Computed values

crystal	space group	functional	result
FeTiSbO6	P-31c	r²SCAN+U	magnitude of the spin contribution to the iron magnetic moment in the presence of SOC 4.10 μB
CdNiPuO6	C2/c	r²SCAN+U	magnitude of the spin contribution to the nickel magnetic moment in the presence of SOC 1.00 μB; magnitude of the spin contribution to the plutonium magnetic moment in the presence of SOC 1.02 μB
Tl3Ni2CoF9	P-3m1	r²SCAN+U	magnitude of the spin contribution to the nickel magnetic moment in the presence of SOC 1.75 μB; magnitude of the spin contribution to the cobalt magnetic moment in the presence of SOC 2.65 μB
CsGaPu2Cl8	P2/m	r²SCAN+rVV10	magnitude of the spin contribution to the plutonium magnetic moment in the presence of SOC 4.62 μB; total spin magnetic moment with spin-orbit coupling 9.70 μB per formula unit